CuAsTe2 [Pnma], temperature: 600, bands: hse06, carriers: holes, doping: 19
functional: strained cells' stresses (r2SCAN+rVV10)
longitudinal modulus M passed to AMSET: 63 GPa

MgCoSnS3 [Pnma]
functional: r²SCAN
largest local moment: 2.29 μ_B
μ_0M: 0.00 T
FM stabilisation energy against the most favourable competing order: -89.3 meV per magnetic atom

Co3NiCu6 [C2]
functional: HSE
density of states N(E) averaged over approximately E_F ± 0.4 eV: 0.256 states/eV per atom
electron spin polarization in an energy window around E_F: -18.32 %
maximum local spin moment: 2.155 μ_B

La4Ni5Cu2 [P2/m]
functional: r²SCAN
elastic tensor component C44: 22.8 GPa
elastic tensor component C55: 29.3 GPa
elastic tensor component C66: 13.6 GPa
elastic tensor component C15: -10.8 GPa
elastic tensor component C25: 0.4 GPa
elastic tensor component C35: -2.9 GPa

Zr5SnSb3 [P6_3/mcm]
functional: r²SCAN
ε_2^inter(3 eV): 14
ε_2^inter(5 eV): 13

Hf2NiAu [P4mm]
functional: GGA-PBEsol
density of states N(E) averaged over approximately E_F ± 0.2 eV: 0.602 states/eV per atom
average electron speed at the Fermi level: 3.955 10⁵ m/s
G_VRH: 62.92 GPa
polycrystalline Young's modulus (Hill): 166.0 GPa
elastic stiffness coefficient c11: 207.7 GPa
elastic stiffness coefficient c12: 116.3 GPa

In2TeSSe [Cc]
functional: SevenNet-l3i5 (machine-learned potential)
G_VRH: 7.27 GPa
polycrystalline Young's modulus (Hill): 18.60 GPa
Hill-averaged Poisson ratio: 0.279
longitudinal wave velocity of the polycrystalline aggregate: 2.380 km/s
transverse elastic wave velocity in the polycrystal: 1.317 km/s
Debye characteristic temperature from elastic data: 131.0 K

Ni6IrCu [Fm-3m]
functional: r²SCAN
largest local moment: 0.76 μ_B
μ_0M: 0.64 T
spin polarization ratio at the Fermi energy (absolute value): 63 %
FM stabilisation energy against the most favourable competing order: 29 meV per magnetic atom

TiW [P2_1/m]
functional: r²SCAN
avg. Bader charge (Ti): 0.94 e
avg. Bader charge (W): -0.94 e

film of SiC2N4 (110) on CuInS2 (110)
functional: r2SCAN+rVV10
interface separation energy: 0.365 J/m²
shortest interatomic distance across the interface: 2.12 Å
interface dipole Δ: -0.205 eV

Sn3Bi8 [P-1]
functional: r2SCAN+rVV10
ω_p: 6.14 eV
r.m.s. Fermi speed: 9.93 ×10⁵ m/s
product of electrical resistivity ρ and carrier mean free path λ: 14.0 ×10⁻¹⁶ Ω m²
lowest Drude plasma frequency: 5.49 eV
largest principal plasma frequency: 6.80 eV
resistivity scaling figure of merit ρλ for the best axis: 11.9 ×10⁻¹⁶ Ω m²

SrLaAgS3 [Cmcm]
functional: r2SCAN+rVV10 shifted to the HSE06 gap
refractive index for 589 nm light polarised parallel to the a-axis: 2.60
index of refraction along b at a wavelength of 589 nm: 2.54
c-axis refractive index at 589 nm: 2.55

Be3WN4 [P-43m]
functional: r²SCAN
electron Fröhlich coupling constant α: 1.77
Fröhlich polaron binding energy for electrons: 201.3 meV
Fröhlich hole–LO-phonon coupling constant α: 0.98
large hole polaron binding energy: 109.6 meV
large-polaron mass m_pol (holes): 1.157 m_0

BaSb2O6 [P-31m], carbon substituting for oxygen (C_{O}), at the allowed chemical potentials that minimize its formation energy
functional: r2SCAN with HSE06 band edges
remark: further charges may be stable
formation energy with the Fermi level at midgap: 4.58 eV

BaCuZnAl [R3m]
functional: SevenNet-0 (machine-learned potential)
enthalpy of formation: -0.24 eV atom⁻¹

MgCoF6 [P-31c]
functional: r2SCAN+U
E_above_hull: 11 meV per atom
density: 3.75 g/cm³

Aea2 Si2CN4(100) on I-42m Cu2HgSiTe4(110)
functional: r2SCAN+rVV10 with HSE06 band edges
valence band offset (Si2CN4 relative to Cu2HgSiTe4): -2.18 eV
conduction band offset (Si2CN4 relative to Cu2HgSiTe4): 2.89 eV

La2ThS5 [Pnma], at 300 K
functional: r²SCAN
50% thermal conductivity accumulation frequency: 39 cm⁻¹
90% thermal conductivity accumulation frequency: 100 cm⁻¹

Rh2SbAs [Pmn2_1]
functional: r²SCAN
remark: metallic, and in good metals electrons carry most of the heat
K/G: 2.62
speed of longitudinal sound waves: 4.95 km/s
shear sound velocity: 2.49 km/s
v_m: 2.80 km/s
Θ_D: 323 K
minimum lattice thermal conductivity: 0.83 W/(m K)

YSc2MgC [P4/mmm]
functional: r²SCAN
ρλ along the worst axis: 55.8 ×10⁻¹⁶ Ω m²

Y5ScAl4 [P4/mmm], (1 1 0) face, slab thickness = 7.5 Å
functional: GGA-PBEsol
work function φ: 3.53 eV

KNaGeO3 [Pna2_1], holes in the valence band
functional: r2SCAN+SOC
remark: The holes are so heavy that they may hop rather than move in bands, which the calculation assumes
peak τ-scaled power factor σS²/τ at 300 K: 13 ×10¹⁰ W/(m K² s)
peak τ-scaled power factor σS²/τ at 600 K: 15 ×10¹⁰ W/(m K² s)
peak τ-scaled power factor σS²/τ at 900 K: 14 ×10¹⁰ W/(m K² s)

TiCo6Si5 [Cmmm]
functional: r²SCAN
density of states N(E) averaged over approximately E_F ± 0.4 eV: 0.363 states/eV per atom
electron spin polarization in an energy window around E_F: 25.01 %
maximum local spin moment: 1.106 μ_B

a-Fe0.5Cr0.35B0.15
functional: r²SCAN
remark: a learned potential made the glass; this method failed its lab check
κ_ph at 300 K: 0.89 W/(m K)